HSE06 gives orthorhombic Pd6Au5Bi [Immm, no. 71] a computed E_gap of 0.00 eV.